1. Ag2S4SnZn in I-42m, Sn vacancy (V_Sn): HSE06 (remark: further charges may be stable) (-/2+) level relative to the valence band maximum 0.85 eV, (-/2+) level's depth below the conduction band minimum 0.49 eV, (2-/-) level relative to the valence band maximum 0.92 eV, (2-/-) level's depth below the conduction band minimum 0.42 eV
2. AlMgSe4Y in Imma, Se-site F (F_Se), 8h site at (0, 0.01, 0.75): HSE06 (0/+) level relative to the valence band maximum 1.37 eV, (0/+) level's depth below the conduction band minimum 0.02 eV
3. ordered Sb2Se0.75S2.25 in P-1, S vacancy (V_S), 2i Wyckoff site with reduced coordinates (0.48, 0.81, 0.21): r2SCAN+rVV10 with HSE06 band edges (remark: further charges may be stable) (0/2+) level relative to the valence band maximum 0.98 eV, (0/2+) level's depth below the conduction band minimum 0.70 eV
4. SrY2Si3O10 in P-1, interstitial O: r2SCAN with HSE06 band edges (remark: further charges may be stable) (0/+) level relative to the valence band maximum 1.27 eV, (0/+) level's depth below the conduction band minimum 5.55 eV, (-/0) level relative to the valence band maximum 2.79 eV, (-/0) level's depth below the conduction band minimum 4.03 eV, (2-/-) level relative to the valence band maximum 2.84 eV, (2-/-) level's depth below the conduction band minimum 3.98 eV